DFT results

## rhombohedral Ti₉Mg₇N₁₆ (#166)
r2SCAN+DMFT at 600 K with no U on the anions results
DMFT optical spectral weight below 0.5 eV relative to band theory: 90 %
T_vis of a 10 nm metal film from DMFT: 66 %
DMFT solar absorptance of a flat surface: 70 %
α(5000 nm) from DMFT: 25.1 per μm
DMFT reflectance at 5000 nm: 87 %
band gap in the paramagnetic state (DMFT optics): 0.0 eV